Simulation summary

r²SCAN+rVV10 gives the (011) facet of orthorhombic K2AgTaS4 [Fddd] (K-terminated, with S beneath, from the bulk band edges) a CBM depth below vacuum of 1.78 eV. spin-polarised G₀W₀@r²SCAN predicts that triclinic CuV2O6 has a G0W0 quasiparticle energy of the lowest unoccupied d level measured from E_C (r2SCAN start) of 0.00 eV. DFT-HSE06 gives a substitutionally disordered alloy of Ca2Ge0.25Si0.75O4 [Pnma] a calculated band gap of 5.76 eV. PBEsol + SOC predicts that CaSb2 [P21/m] has an a-axis resistivity at room temperature of 26 uOhm cm, a ρ_b(300 K) of 130 uOhm cm and a ρ (I ∥ c) at room temperature of 26 uOhm cm.